Calculations on FeCo6Ga5 (Cmmm) with Meep, on r2SCAN yield a 365 nm extinction ratio as a wire-grid polarizer of 20.2 dB and a 365 nm transmittance as a wire-grid polarizer of 65 %.

Calculations on CoSc2GeSi (#12) (gap: HSE06, wavelength: 365, period: 100, width: 30, height: 150) with Meep, on PBEsol yield a 365 nm extinction ratio as a wire-grid polarizer of 26.0 dB and a 365 nm transmittance as a wire-grid polarizer of 65 %.

Calculations on cubic antiperovskite Mg3SbN with Meep, on r2SCAN with the gap of HSE06 yield a 365 nm extinction ratio as a wire-grid polarizer of 27.2 dB and a 365 nm transmittance as a wire-grid polarizer of 60 %.

Calculations on W2BaO6 (#63) (gap: HSE06, wavelength: 365, period: 100, width: 30, height: 150) with Meep, on r2SCAN yield a 365 nm extinction ratio as a wire-grid polarizer of 0.3 dB and a 365 nm transmittance as a wire-grid polarizer of 95 %.